DFT results

* omega-zirconium (P6/mmm): r²SCAN unit cell volume 69.42 Å³, number of atoms in the cell 3
* ZnCdMg2O4 (Pmmm): r²SCAN+rVV10 volume of the unit cell 83.43 Å³, number of formula units Z 1
* Ti2TaC2 (C2/c): GGA-PBEsol volume of the conventional unit cell (20 atoms) 243.8 Å³, volume per atom 12.19 Å³
* GaPd2La (R-3m): r²SCAN unit cell volume (hexagonal axes) 248.6 Å³, number of formula units Z 3
* InTe (R3m): PBE+D4 cell volume (hexagonal axes) 426.5 Å³, number of formula units Z 6
* Ba7I2F12 (I4/mmm): r²SCAN conventional cell volume 961.8 Å³, number of atoms in the cell 42
* BaNb2O6 (Pbam): HSE conventional cell volume 248.7 Å³, number of formula units Z 2, volume per atom 13.82 Å³
* alpha-aluminum(III) oxide (R-3c): vdW-DF-cx unit cell volume (hexagonal axes) 258.6 Å³, number of atoms in the cell 30
* CuFe3Mn4As4 (P-42m): r²SCAN volume of the conventional unit cell 175.4 Å³, number of formula units Z 1
* RuHfPb2O6 (P4mm): GGA-PBE volume of the unit cell 136.3 Å³, number of formula units Z 1
* TeAsCl (P3m1): r²SCAN+D3(BJ) unit-cell volume (Z = 1) 80.03 Å³, volume per atom 26.68 Å³
* SnIn3Ag3Sb (Pm): PET-OMAD-S (machine-learned potential) unit cell volume 182.3 Å³, number of atoms in the cell 8
* Al2CaAs2 (R-3m): HSE cell volume (hexagonal axes, Z = 3) 349.2 Å³
* NbK3O4 (P6_3mc): r²SCAN volume of the unit cell (16 atoms) 347.0 Å³, volume per atom 21.69 Å³
* In2AuIrMg4 (P-6m2): mBEEF unit cell volume (Z = 1) 157.2 Å³
* TiPt5Si (P4/mmm): r²SCAN unit-cell volume (7 atoms) 107.3 Å³
* Ni3Ir2 (R-3m): r²SCAN unit-cell volume (hexagonal axes, 15 atoms) 186.4 Å³, volume per atom 12.43 Å³
* body-centered cubic elemental lithium: WC unit cell volume (2 atoms) 40.20 Å³
* Zr2CaSrO6 (P4/mmm): MACE-MPA-0 (machine-learned potential) volume of the conventional unit cell 145.9 Å³, number of formula units Z 1
* ordered LuTa0.5Nb0.5Se4 (C2): PET-OMAD-S (machine-learned potential) unit-cell volume 556.8 Å³, number of atoms in the cell 24
* Ni2ZnAl2 (P-3m1): PET-OMat-S (machine-learned potential) unit cell volume (5 atoms) 69.42 Å³
* cubic indium mononitride: GGA-PBEsol unit cell volume 123.5 Å³, number of formula units Z 4, volume per atom 15.43 Å³
* WNb6C2P5 (P3m1): PET-OMAD-S (machine-learned potential) cell volume (14 atoms) 196.9 Å³
* ScTi2Zn6 (P6/mmm): r²SCAN unit cell volume (Z = 1) 139.8 Å³